PBEsol run on ZrCo2Sb (space group P6_3/mmc) finished: elastic constant C33 = 256.5 GPa, elastic constant C44 = 79.22 GPa, Poisson's ratio (Hill average) = 0.304, longitudinal speed of sound in a polycrystal = 5.648 km/s, transverse speed of sound in a polycrystal = 2.997 km/s, elastic Debye temperature = 402.4 K